Formula	Space group	Functional	Result
SrCaMgH6	No. 156	PBEsol	unit cell volume 98.27 Å³; number of atoms in the cell 9
GeSi7	No. 8	PBEsol	unit cell volume 327.1 Å³; number of formula units Z 2; volume per atom 20.44 Å³
TaRhCu	No. 63	r²SCAN	unit cell volume 175.3 Å³; number of formula units Z 4
Sr3Ir2CrO9	Cmcm	PBE+U	unit cell volume 771.6 Å³; number of formula units Z 4
HfPt2S3Se3	No. 8	r2SCAN+D3(BJ)	unit cell volume (18 atoms) 386.2 Å³
SrAgZnGe2	I-4m2	PET-OMat-S (machine-learned potential)	unit cell volume 215.3 Å³; number of formula units Z 2
Ti3O5(OH)2 (hydrogen trititanate)	No. 12	revTPSS	unit cell volume (Z = 4) 572.6 Å³; volume per atom 11.93 Å³
Cs4Se2TeS3	No. 1	HSE06	unit cell volume 394.8 Å³; number of formula units Z 1; volume per atom 39.48 Å³
L12 Fe3Ni	-	PBEsol	unit cell volume 42.27 Å³; number of formula units Z 1
K2HfTeO6	No. 225	r2SCAN+D3(BJ)	unit cell volume 509.2 Å³; number of formula units Z 4
ZrTiSi2	Pmmn	optB88-vdW	unit cell volume (8 atoms) 135.0 Å³
Ti3SbO2	No. 164	r²SCAN	unit cell volume 77.11 Å³; number of formula units Z 1; volume per atom 12.85 Å³
wurtzite magnesium sulfide	No. 186	HISS	unit cell volume (Z = 2) 90.05 Å³
HgBrCl	No. 62	r2SCAN+rVV10	unit cell volume (Z = 4) 346.6 Å³; volume per atom 28.88 Å³
Ti7Mn2	No. 12	OFR2	unit cell volume 273.2 Å³; number of atoms in the cell 18
AlBNSb	P-6m2	r2SCAN+D3(BJ)	unit cell volume 72.43 Å³; number of formula units Z 1
rock-salt mercury telluride	-	PET-OMat-S (machine-learned potential)	unit cell volume 232.5 Å³; number of atoms in the cell 8
AgHgSBr	No. 144	r2SCAN+rVV10	unit cell volume (12 atoms) 306.7 Å³
Sc2Hf2N3	No. 12	r²SCAN	unit cell volume 184.9 Å³; number of atoms in the cell 14
CuInSn	No. 129	LDA	unit cell volume (Z = 2) 122.8 Å³
diamond cubic tin	-	r²SCAN	unit cell volume (8 atoms) 283.0 Å³
CdAuSn	F-43m	r²SCAN	unit cell volume (12 atoms) 281.3 Å³; volume per atom 23.44 Å³
BaMgZn2	No. 160	r²SCAN	unit cell volume (hexagonal axes) 329.6 Å³; number of formula units Z 3
GaP	R-3m	GFN1-xTB (tight binding)	unit cell volume (hexagonal axes) 282.7 Å³; number of formula units Z 6
PdIn2	Fddd	r²SCAN	unit cell volume (Z = 16) 983.1 Å³
CsIn2AcBr6	R3	r2SCAN+rVV10	unit cell volume (hexagonal axes) 1191 Å³; number of atoms in the cell 30; volume per atom 39.69 Å³
Rb2K4CdP2Te	No. 123	r²SCAN	unit cell volume 379.9 Å³; number of atoms in the cell 10
Li2CuN	No. 191	HSE06	unit cell volume (4 atoms) 43.04 Å³
EuCd2P2	No. 164	HSEsol	unit cell volume (Z = 1) 113.4 Å³
CuZn3O4	No. 6	PBE	unit cell volume 98.29 Å³; number of atoms in the cell 8; volume per atom 12.29 Å³
WRu3Si4	No. 146	HSE06	unit cell volume (hexagonal axes) 316.7 Å³; number of formula units Z 3; volume per atom 13.20 Å³
SrAuAs	No. 194	PBEsol	unit cell volume (6 atoms) 144.7 Å³